First-principles data

1. Ir3La2NiP4 (space group P-4m2): r²SCAN unit-cell volume 168.5 Å³, number of atoms in the cell 10, volume per atom 16.85 Å³
2. BAl4As4Sb (space group I-4m2): PET-OMAD-S+D3(BJ) (machine-learned potential) unit-cell volume 427.7 Å³, number of formula units Z 2, volume per atom 21.38 Å³
3. CaHfNi2C2 (space group P-4m2): PET-OMat-S (machine-learned potential) unit-cell volume 87.28 Å³, number of atoms in the cell 6
4. Co9Cu2Ni6Y2 (space group C2/m): r²SCAN unit-cell volume 478.0 Å³, number of formula units Z 2
5. FeRu5Si3Ti3 (space group Imm2): SevenNet-l3i5 (machine-learned potential) unit-cell volume 321.5 Å³, number of atoms in the cell 24
6. MgTi2Ga (space group I-4m2): r²SCAN unit-cell volume (Z = 2) 136.8 Å³
7. Mn7OF12 (space group P-4): r2SCAN+U+rVV10 unit-cell volume (Z = 1) 578.8 Å³
8. CoNi4PdPt2Si4 (space group I4mm): PET-OMat-S (machine-learned potential) unit-cell volume 300.1 Å³, number of formula units Z 2
9. Mn2Ta (space group P63/mmc): r²SCAN unit-cell volume 171.0 Å³, number of formula units Z 4
10. NbPtGe (space group Pnma): r2SCAN+SOC unit-cell volume 192.0 Å³, number of atoms in the cell 12, volume per atom 16.00 Å³
11. BaLaN (space group P4/nmm): r2SCANh unit-cell volume (6 atoms) 195.6 Å³
12. CdK4P2 (space group R-3m): GGA-PBEsol unit-cell volume (hexagonal axes) 729.7 Å³, number of formula units Z 3, volume per atom 34.75 Å³
13. ordered ZnTe0.75Se0.25 (space group P-43m): r2SCAN+rVV10 unit-cell volume (8 atoms) 213.2 Å³, volume per atom 26.65 Å³
14. delafossite AgO2Sc: GGA-PBEsol unit-cell volume (hexagonal axes, Z = 3) 162.9 Å³
15. rutile tungsten dioxide (space group P42/mnm): GGA-PBEsol unit-cell volume (Z = 2) 66.03 Å³
16. Ag2Al2Mg (space group C2/m): EAM (force field) (remark: doubtful: it relaxed to a cell whose proportions differ from the given one's by over 8%) unit-cell volume 183.4 Å³, number of atoms in the cell 10
17. InVO4 (space group Cmmm): PET-OMat-S (machine-learned potential) unit-cell volume 141.3 Å³, number of atoms in the cell 12
18. rock-salt SrO (space group Fm-3m): r2SCAN+D4 unit-cell volume 136.4 Å³, number of formula units Z 4
19. Na2ThF6 (space group Immm): r²SCAN unit-cell volume 257.6 Å³, number of atoms in the cell 18
20. In3Ni2 (space group P-3m1): LDA unit-cell volume (5 atoms) 84.33 Å³
21. Bi2CaZr (space group R-3m): PET-OMAD-S (machine-learned potential) unit-cell volume (hexagonal axes) 347.1 Å³, number of atoms in the cell 12
22. AuCu2In (space group P4/mmm): GGA-PBEsol unit-cell volume 60.20 Å³, number of formula units Z 1
23. Bi2GeO5 (space group Cmc21): r2SCAN+rVV10 unit-cell volume 458.9 Å³, number of atoms in the cell 32
24. YAu3P2 (space group P-3m1): r2SCAN+rVV10 unit-cell volume 234.1 Å³, number of atoms in the cell 12
25. Fe13Co3 (space group P4/mmm): PET-OMat-S (machine-learned potential) unit-cell volume (16 atoms) 183.9 Å³
26. Mg6GeO8 (space group Fm-3m): LDA unit-cell volume 585.4 Å³, number of formula units Z 4, volume per atom 9.756 Å³
27. Ba2NiPtSe6 (space group P-3m1): GGA-PBEsol unit-cell volume 243.4 Å³, number of atoms in the cell 10, volume per atom 24.34 Å³
28. lithium bismuthate (LiBiO3) (space group R-3): SevenNet-l3i5 (machine-learned potential) unit-cell volume (hexagonal axes, Z = 6) 392.0 Å³
29. H4Li2Pd (space group I41/acd): r2SCAN+rVV10 unit-cell volume (56 atoms) 506.8 Å³
30. CaO6Zn5 (space group C222): r²SCAN unit-cell volume (24 atoms) 301.5 Å³
31. FeIr5 (space group P4/mmm): r²SCAN unit-cell volume 83.22 Å³, number of atoms in the cell 6
32. SrCd3O4 (space group Cmmm): r2SCAN+rVV10 unit-cell volume (Z = 2) 220.6 Å³